First-principles data

At the r2SCAN level, Y2ScPtAu2In3 (Amm2) shows a formation energy from the elements of -0.92 eV per atom.